First-principles data

AlVO₃ in P2₁/m
functional: r²SCAN+U
elastic constant (C44): 96.4 GPa
elastic constant (C55): 38.4 GPa
elastic constant (C66): 80.6 GPa
elastic constant (C15): 7.2 GPa
elastic constant (C25): 33.2 GPa
elastic constant (C35): 31.3 GPa

BaS₂ in C2/c
functional: r²SCAN+rVV10
elastic constant (C11): 70.6 GPa
elastic constant (C12): 26.9 GPa
elastic constant (C13): 29.4 GPa
elastic constant (C22): 52.1 GPa
elastic constant (C23): 33.1 GPa
elastic constant (C33): 61.7 GPa